First-principles data

rock-salt lanthanum monosulfide (Fm$\bar{3}$m), biaxially strained by +3% in the (001) plane by DFT-PBEsol → density of electronic states g(E) within roughly 0.2 eV on either side of the Fermi level 0.602 states/eV per atom, mean carrier speed at the Fermi energy 6.591 10⁵ m/s, direction-averaged Drude plasma frequency 5.579 eV, free-carrier plasma energy in the ab plane 5.453 eV, Drude ħω_p (c-axis component) 5.822 eV, ρ × λ (directional average) 11.58 10⁻¹⁶ Ω m²
sodium tantalum telluride (NaTaTe$_{2}$) (P6$_{3}$/mmc) by r2SCAN+rVV10 → ρ 7.68 g cm⁻³, E$_{hull}$ (compound itself excluded from the hull) 46 meV atom⁻¹, atomization energy per atom 4.25 eV atom⁻¹